{"compound": "HfMo2O8 (hafnium molybdate)", "space_group": "P213, cubic", "method": "r²SCAN", "self-trapping energy EST for electrons [eV]": 0.69, "electron polaron level below the CBM [eV]": 1.75, "depth of the small electron polaron state localised on molybdenum [eV]": 1.75}